Calculated properties

1. CuNiO3 (R-3): r2SCAN unit cell volume (hexagonal axes) 273.9 Å³, number of formula units Z 6
2. Ba2AgC (P-1): r2SCAN unit cell volume 568.5 Å³, number of formula units Z 4, volume per atom 35.53 Å³
3. MgZr2TiN (P4/mmm): r2SCAN unit cell volume (Z = 1) 85.95 Å³
4. FeOsAl4 (Pmc2_1): r2SCAN unit cell volume 163.2 Å³, number of formula units Z 2
5. Tm2ZnS4 (Pnma): HSE06+D3 unit cell volume 624.4 Å³, number of formula units Z 4
6. HfZrFe4 (F-43m): r2SCAN unit cell volume 352.6 Å³, number of atoms in the cell 24
7. Nb5Ga (Cmmm): r2SCAN unit cell volume 209.8 Å³, number of formula units Z 2, volume per atom 17.48 Å³
8. BiMgO3 (R-3): r2SCAN unit cell volume (hexagonal axes, 30 atoms) 404.1 Å³
9. Sr4BaS5 (I4/mmm): r2SCAN unit cell volume 576.0 Å³, number of atoms in the cell 20
10. TiNbSi4 (F222): PBEsol unit cell volume 339.2 Å³, number of atoms in the cell 24, volume per atom 14.13 Å³
11. D022 niobium trialuminide (I4/mmm): SevenNet-0 (machine-learned potential) unit cell volume (Z = 2) 128.5 Å³, volume per atom 16.06 Å³
12. Ti3FeIr2 (P4/mmm): r2SCAN unit cell volume (6 atoms) 85.04 Å³
13. Y3Zn2In (P4/mmm): GAM unit cell volume 148.7 Å³, number of formula units Z 1
14. Ta4Mo2Zn3Ga (Amm2): PBEsol unit cell volume (Z = 2) 310.8 Å³
15. Si3V2CN4 (R-3m): PET-OMat-S (machine-learned potential) unit cell volume (hexagonal axes, Z = 3) 272.4 Å³
16. Al3Rh3Ni2PdZn3 (Imm2): PBEsol unit cell volume (24 atoms) 306.6 Å³
17. antiferroelectric potassium cyanide: PBE+D3 unit cell volume 134.8 Å³, number of atoms in the cell 6, volume per atom 22.47 Å³
18. Bi2TeSe2 (P-3m1): r²SCAN+rVV10 unit cell volume 157.8 Å³, number of atoms in the cell 5, volume per atom 31.55 Å³
19. Na6SbBi (P-6m2): PW91 unit cell volume 248.2 Å³, number of atoms in the cell 8
20. Ca2Mg2As2O (I4/mmm): HSE06 unit cell volume (Z = 2) 266.4 Å³
21. zinc-blende GaN (F-43m): WC unit cell volume 92.19 Å³, number of formula units Z 4
22. Pd2CuAu6 (C2/m): r2SCAN unit cell volume (Z = 2) 296.5 Å³
23. NiCoSi4 (P4/mmm): PBEsol unit cell volume (6 atoms) 75.89 Å³
24. AlIn3Ga4As6Sb2 (Pm): PET-OMAD-S (machine-learned potential) unit cell volume 419.6 Å³, number of atoms in the cell 16
25. Cs3RbPb5Po(CO3)4F4 (R3m): r2SCAN unit cell volume (hexagonal axes) 3496 Å³, number of formula units Z 6
26. Ba3HfSn2O9 (Cmmm): PBEsol unit cell volume 425.9 Å³, number of formula units Z 2
27. AlSnS2 (C2/c): r²SCAN+rVV10 unit cell volume 1560 Å³, number of atoms in the cell 64
28. Sc2In4N (Amm2): r2SCAN unit cell volume (14 atoms) 284.2 Å³
29. LaFeN2 (P4/mmm): r2SCAN unit cell volume (Z = 1) 53.32 Å³, volume per atom 13.33 Å³
30. YScGe (P4/nmm): PBE unit cell volume (Z = 2) 140.0 Å³
31. SrAgGaGe2 (I-4m2): HSE06 unit cell volume 219.0 Å³, number of formula units Z 2, volume per atom 21.90 Å³
32. NiAg9 (P-6m2): PBEsol unit cell volume (Z = 1) 160.7 Å³